Calculated properties

According to PBEsol, Li$_{2}$TiF$_{6}$ (space group #136) has a volume of the unit cell (Z = 2) of 191.4 Å³ and a volume per atom of 10.63 Å³.

At the PBEsol level, Rb$_{2}$K$_{2}$Sr$_{3}$CaSb$_{4}$ (space group #42) shows a conventional cell volume of 2040 Å³, a number of atoms in the cell of 48 and a volume per atom of 42.51 Å³.

At the PBEsol level, CuO (space group #186) shows a volume of the conventional unit cell of 43.83 Å³ and a number of formula units Z of 2.

According to PBEsol, MgZn$_{4}$O$_{5}$ (space group #71) has a unit cell volume of 193.6 Å³, a number of formula units Z of 2 and a volume per atom of 9.678 Å³.